* Cs2CuO2 (Immm): r2SCAN+U largest atomic moment 0.37 μB, magnetisation 0.00 T, lead of parallel spins over the best other order -2 meV per magnetic atom